Simulation summary

Te₂Se (space group R3m, No. 160), under 1.5 GPa pressure by HSE06+D3 => relative volume change -5.816 %
gray arsenic (space group R3̄m, No. 166), under 2 GPa pressure by r²SCAN+D3(BJ) => relative volume change -4.923 %
LaYO3 (space group R-3), at 3 GPa by HSE06 => relative volume change -2.372 %
CeCu2Si2 (space group I4/mmm), at 4 GPa by r²SCAN => relative volume change -2.978 %